compound	method	remark	conduction band step from Ba0.5Sr0.5TiO3 to SrSnO3 [eV]
Ba0.5Sr0.5TiO3/SrSnO3 heterostructure (substrate: SrSnO3(001))	a dielectric-dependent hybrid + spin-orbit coupling	this method failed a lab check: barrier for electrons	0.106